Calculated properties

* BaBi₂Ga₂O₇ [#5]: DFT-r2SCAN elastic tensor component C46 0.2 GPa
* Ba₃Sn₄Ge₂ [#12]: DFT-r2SCAN elastic tensor component C46 7.5 GPa
* La₈O₅N₃ [#166]: DFT-r2SCAN elastic tensor component C11 222 GPa, elastic tensor component C12 84.0 GPa, elastic tensor component C13 93.6 GPa, elastic tensor component C33 205 GPa, elastic tensor component C44 76.7 GPa, elastic tensor component C14 -12.7 GPa
* DyAu₂Si₂ [#139]: DFT-r2SCAN elastic tensor component C11 190 GPa, elastic tensor component C12 72.8 GPa, elastic tensor component C13 111 GPa, elastic tensor component C33 205 GPa, elastic tensor component C44 65.5 GPa, elastic tensor component C66 29.5 GPa
* NbIr3 [P63/mmc]: DFT-r2SCAN elastic tensor component C11 622 GPa, elastic tensor component C12 200 GPa, elastic tensor component C13 181 GPa, elastic tensor component C33 681 GPa, elastic tensor component C44 172 GPa
* HfMn₂B₂ [#139]: DFT-r2SCAN elastic tensor component C11 300 GPa, elastic tensor component C12 108 GPa, elastic tensor component C13 103 GPa, elastic tensor component C33 430 GPa, elastic tensor component C44 163 GPa, elastic tensor component C66 149 GPa
* BaMn2Si2O7 [C2/c]: r2SCAN+U elastic tensor component C11 86.6 GPa, elastic tensor component C12 40.1 GPa, elastic tensor component C13 56.4 GPa, elastic tensor component C22 102 GPa, elastic tensor component C23 57.7 GPa, elastic tensor component C33 121 GPa
* KOsOF₄ [#12]: DFT-r2SCAN elastic tensor component C46 -3.9 GPa
* Co₂Ir [#8]: DFT-r2SCAN elastic tensor component C46 8.9 GPa
* BaWF₅ [#15]: r2SCAN+U elastic tensor component C46 -5.8 GPa
* Zr4MnPd [P4/mcc]: DFT-r2SCAN elastic tensor component C11 138 GPa, elastic tensor component C12 103 GPa, elastic tensor component C13 79.0 GPa, elastic tensor component C33 170 GPa, elastic tensor component C44 23.1 GPa, elastic tensor component C66 7.9 GPa
* LaNbRu [P4/nmm]: DFT-r2SCAN elastic tensor component C11 147 GPa, elastic tensor component C12 93.1 GPa, elastic tensor component C13 73.6 GPa, elastic tensor component C33 100 GPa, elastic tensor component C44 13.5 GPa, elastic tensor component C66 43.0 GPa